With r²SCAN, we obtain for barium dititanate (space group #62) (at 600 K) a phonon thermal conductivity of 2.4 W/mK, a monoisotopic lattice thermal conductivity of 2.4 W/mK, a lattice thermal conductivity at a grain size of 100 nm of 2.1 W/mK, a thermal diffusivity of the lattice of 0.85 mm²/s, a CV of 2.78 MJ/(m³ K) and an anharmonic linewidth/frequency (heat-capacity-weighted, %) of 5.4.
Calculations on MgMnSiO5 (space group #2) (at 300 K) with r2SCAN+U yield a phonon thermal conductivity of 3.3 W/mK, a monoisotopic lattice thermal conductivity of 3.3 W/mK, a lattice thermal conductivity at a grain size of 100 nm of 3.1 W/mK, a thermal diffusivity of the lattice of 1.2 mm²/s, a CV of 2.80 MJ/(m³ K) and an anharmonic linewidth/frequency (heat-capacity-weighted, %) of 5.8.